Calculated properties

Within r²SCAN, Sr2Pd3AlGe4 (#115) is found to have a colour CIELAB (L*) of 77, a colour CIELAB (a*) of 1, a colour CIELAB (b*) of 18 and a colour CIELAB (C*) of 18.
Within r²SCAN, Ru2OF5 (P3121) is found to have a shear modulus of 41.1 GPa, a Young's modulus of 99.8 GPa, a Poisson ratio of 0.21, a density of 5.38 g/cm³, a hydrostatic bulk modulus of 54.7 GPa and a universal anisotropy index of 3.2.
Within r²SCAN, HfTi2Al (#63) is found to have a resistivity times mean free path along worst axis of 72.2 ×10⁻¹⁶ Ω m².
Within r2SCAN+rVV10, a hexagonal AuSn(10-10)/hexagonal molybdenum disulfide (0001) stack is found to have a shortest distance across of 2.82 Å and an interface dipole of -0.37 eV.
Within r²SCAN, Tb3CuSnS7 (#173) (remark: signs depend on the cell's orientation) is found to have a piezoelectric strain coefficient (d14) of 2.2 pC/N, a piezoelectric strain coefficient (d15) of 5.4 pC/N, a piezoelectric strain coefficient (d31) of 7.2 pC/N and a piezoelectric strain coefficient (d33) of -21.0 pC/N.
NaYGe2Br8 (#2) was studied in r2SCAN+rVV10, where its electrons per atom (filled shells, Y 4d) equals 1.7, its electrons per atom (filled shells, Ge 4s) equals 1.9, its band centre from the valence band top (filled shells, Ge 4s) equals -5.96 eV, its electrons per atom (filled shells, Ge 4p) equals 1.6, its electrons per atom (filled shells, Br 4p) equals 5.4 and its band centre from the valence band top (filled shells, Br 4p) equals -2.01 eV.
AcNiGa2 (#65) was studied in r²SCAN, where its volume equals 21.1 Å³ per atom.
Within r²SCAN, TiTaAlC (#164) is found to have an electrons per atom (filled shells, Ti 3d) of 2.8, a band centre from the Fermi level (filled shells, Ti 3d) of -2.26 eV, an electrons per atom (filled shells, Ta 5d) of 3.9, a band centre from the Fermi level (filled shells, Ta 5d) of -3.50 eV, an electrons per atom (filled shells, Al 3p) of 2.3 and a band centre from the Fermi level (filled shells, Al 3p) of -3.00 eV.
Within r²SCAN, ZrZn2Sn (#123) is found to have a unscreened plasma energy of free electrons of 5.54 eV, a least unscreened plasma energy over polarisations of 5.45 eV, a lowest plasmon of 15.07 eV, a sunlight absorbed by an opaque piece of 45 %, a daylight through a 10 nm film of 18 % and a width of hyperbolic range of 0.00 eV.
CaHoCuSe2S (#63) was studied in r²SCAN, where its formation energy equals -1.80 eV per atom.
The (10-17) surface of CsBiTe2 (R-3m) was studied in r2SCAN+rVV10, where its surface energy equals 0.33 J/m².
Within r²SCAN, K3Zn(NO3)Cl4 (#62) is found to have a mean phonon frequency (K) of 105 cm-1, a mean phonon frequency (Zn) of 156 cm-1, a mean phonon frequency (N) of 938 cm-1, a mean phonon frequency (Cl) of 141 cm-1 and a mean phonon frequency (O) of 459 cm-1.
RbCu2HfCl8 (P-1) was studied in r2SCAN+U+rVV10, where its volume equals 26.2 Å³ per atom.
Ca2TiO4 (#62) (at T = 600 K) was studied in r²SCAN, where its cubic forces at classical thermal displacements percent of harmonic equals 22, its four phonon percent of heat carrying phonons scattering equals 8 and its tunnelling percent of conductivity equals 17.
Within LAK, NiIn2 (#140) (remark: doubtful: it includes the strain energy of another functional's geometry) is found to have a formation energy of -0.06 eV per atom.
silicon(001) contacted by yttrium diboride was studied in r2SCAN with HSE06 band edges (remark: this method failed its lab check), where its electron barrier equals 0.56 eV and its hole barrier equals 0.56 eV.